Calculated properties

According to r2SCAN+rVV10, RbHgCl3 (rubidium mercury chloride) (space group C2/m, #12) has a mean electron mass of 0.58 m_e.
At the r2SCAN+U level, GaCrMoO6 (gallium chromium molybdenum oxide) (space group P4_2nm, #102) (calculated at 300 K) shows a lattice thermal conductivity (a) of 9.1 W/(m K), a lattice thermal conductivity (b) of 9.1 W/(m K) and a lattice thermal conductivity (c) of 7.8 W/(m K).
According to r²SCAN, Mg4SnGe (space group R-3m) has an electronic permittivity of 14.4, an ionic permittivity of 7.00, a refractive index of 3.80, a birefringence of 0.017, a reflectance below the gap of 0.340 and an electronic polarisability of 27.6 Å³ per formula unit.
According to PBEsol, the (10-10) surface plane of Hf2ZnN (hafnium zinc nitride) (space group P6_3/mmc, #194) has a surface energy of 1.73 J/m2.
According to PET-OMAD-S (machine-learned potential), ScIn2AlN4 (space group R-3m) has an energy of formation of -0.69 eV/atom.
At the r2SCAN+rVV10 level, a film of CoGe(001) [C2/m] on Cu(110) [Fm-3m], lattice match 3 shows a work of separation of 3.56 J/m², a shortest distance across of 2.29 Å and a contact potential of -0.423 eV.
At the r²SCAN level, La6Sb3Se2S (space group C2/m, #12) (+3% uniaxial deformation along [010], cell otherwise fixed) shows a lowest optical phonon at the zone centre (negative if imaginary) of 53.00 cm⁻¹.
At the r²SCAN level, Ti2V2Rh (space group I4/mmm) shows a resistivity times mean free path along worst axis of 35.4 ×10⁻¹⁶ Ω m².
According to r2SCAN+SOC, BaSr2S3 (barium strontium sulfide) (space group Immm, #71) has a valence split off energy of 0.12 eV, a valence spin splitting of 0.00 meV, a valence spin splitting coefficient α of 0.00 eV Å, a conduction spin splitting of 0.00 meV and a conduction spin splitting coefficient α of 0.00 eV Å.
According to r²SCAN, Cs2PbF6 (space group P-3m1) has an elastic constant (C11) of 42.4 GPa, an elastic constant (C12) of 18.6 GPa, an elastic constant (C13) of 16.7 GPa, an elastic constant (C33) of 32.0 GPa, an elastic constant (C44) of 13.6 GPa and an elastic constant (C14) of -2.3 GPa.
According to r²SCAN, Li4Sc3Zr7Ir8Cu3Sn6Sb4 (space group Pm, #6) has an energy above competing phases of 44 meV/atom.
According to r2SCAN+rVV10, C9H15N5O3 (space group P-1, #2) has an electron mass (at 15° from [1−10]) of 2.8 m_e, an electron mass (at 16° from the normal to the ab plane) of 5.8 m_e and an electron mass (at 5° from [110]) of 27 m_e.
According to r2SCAN+D3(BJ), Bi3SbSe3Te3 (space group R3m, #160) has an energy of formation of -0.32 eV/atom.
According to r2SCAN+rVV10, K3LuCl6 (potassium lutetium chloride) (space group R-3, #148) has a band centre from the valence band top (filled shells, Cl 3p) of -0.88 eV.
According to r²SCAN, aluminum on the silicon site (Al_Si) (next to 5 Ni and 4 Pt) in PtNi3Si2 (platinum nickel silicide) (space group P4mm, #99) (1 of 8 replaced) has a lattice constant a of 3.477 Å, a lattice constant c of 5.990 Å, a mean distance from the doped site to its 9 nearest neighbours of 2.473 Å and a change in volume per atom of 0.525 %.
At the r2SCAN+U level, MgMnInO4 (magnesium manganese indium oxide) (space group P4_122, #91) (calculated at 300 K) shows a lattice thermal conductivity of 14 W/(m K), an isotopically pure lattice thermal conductivity of 14 W/(m K), a lattice thermal conductivity in 100 nm grains of 7.5 W/(m K), a lattice thermal diffusivity of 5.3 mm²/s, an isochoric heat capacity of 2.74 MJ/(m³ K) and a heat capacity weighted anharmonic linewidth percent of frequency of 1.5.
At the optB86b-vdW level, the (110) surface plane of Ag4Al3 intermetallic (space group C2/m, #12) (d_slab = 8.3 Å) (remark: doubtful: it includes the strain energy of another functional's geometry) shows a surface energy of 1.15 J/m2.
According to r²SCAN, ErPdAl intermetallic (space group Pnma, #62) has a resistivity at 300 K (a) of 25 μΩ cm, a resistivity at 300 K (b) of 21 μΩ cm and a resistivity at 300 K (c) of 45 μΩ cm.
At the r²SCAN level, ScAgSn (space group P-62m) shows a resistivity times mean free path along worst axis of 91.4 ×10⁻¹⁶ Ω m².
According to PBEsol+DMFT, Co2AlSi (cobalt aluminum silicide) (space group Fm-3m, #225) ((110)-plane biaxial strain: +1.6%, cell clamped out of plane) has a largest lasting moment of a d shell in the paramagnet of 0.320 μB, a largest instantaneous moment of a d shell of 1.334 μB and a mass enhancement of the quasiparticles of 1.632.
At the r2SCAN shifted to the HSE06 gap level, Cs2CaZn2O4 (cesium calcium zinc oxide) (space group C2/m, #12) shows a refractive index at 589 nm (nearly perpendicular to the ab plane) of 1.88, a refractive index at 589 nm (along b) of 1.92 and a refractive index at 589 nm (at 6° from a) of 1.92.
At the r²SCAN level, Ti3NbIn2 intermetallic (space group P-3m1, #164) shows a unscreened plasma energy of free electrons of 2.58 eV, a least unscreened plasma energy over polarisations of 2.52 eV, a lowest plasmon of 16.31 eV, a sunlight absorbed by an opaque piece of 44 %, a daylight through a 10 nm film of 20 % and a width of hyperbolic range of 0.00 eV.
According to r²SCAN, Pd2Au3 intermetallic (space group Cmcm, #63) has a field gradient Vzz (Pd) of 0.60 ×10²¹ V/m², a field gradient's asymmetry (Pd) of 0.53, a quadrupole coupling size (Pd) of 9.55 MHz and a highest NQR line (Pd) of 2.73 MHz.
At the BEEF-vdW level, IrIn2BiO8 (space group Cmmm) (+1.6% biaxial strain in the (001) plane) shows a net moment of 0.15 μB/atom.
At the HSE06 level, Sr3Sn2O7 (space group Cmcm) shows a theoretical least direct gap of 4.21 eV and a theoretical band gap with spin-orbit coupling of 4.09 eV.
At the HSE06 level, Rb2Ga2O(BO3)2 (space group P2_1/c, #14) shows a theoretical least direct gap of 5.62 eV and a theoretical band gap with spin-orbit coupling of 5.62 eV.
At the r2SCAN+D3(BJ)-ATM level, CuInSn (space group P42/mmc) (remark: doubtful) shows an energy relative to the F-43m structure of 0.61 meV/atom.
At the r²SCAN level, the (20-1) Li7AgCo8C32O32 surface (space group Cm, #8) (without spin polarization) (remark: perhaps lowered by a distortion) shows a surface energy of 0.15 J/m2.
According to r2SCAN+SOC, holes in the valence band of YBiTeO6 (space group P-31c, #163) has a Seebeck coefficient at 300 K (doping 1e+18 per cm³) of 424 μV/K, a Seebeck coefficient at 300 K (doping 1e+19 per cm³) of 231 μV/K, a Seebeck coefficient at 300 K (doping 1e+20 per cm³) of 77 μV/K and a Seebeck coefficient at 300 K (doping 1e+21 per cm³) of 40 μV/K.
At the r²SCAN level, RuIrZnGe (space group F-43m) shows a states at the Fermi level per eV per atom of its element (Ru 4d) of 0.47, a states at the Fermi level per eV per atom of its element (Ir 5d) of 0.24, a states at the Fermi level per eV per atom of its element (Zn 3d) of 0.018, a states at the Fermi level per eV per atom of its element (Ge 4s) of 0.048 and a states at the Fermi level per eV per atom of its element (Ge 4p) of 0.11.
According to r²SCAN, CaAu4Cd2 intermetallic (space group I4/mmm, #139) has a density of 12.28 g/cm³, an energy above competing phases of -20 meV/atom and a states at Fermi level of 0.27 per eV per atom.
At the r2SCAN+rVV10 level, C5H5BF4KNO (space group Pbcm, #57) shows a mean electron mass of 20.00 m_e.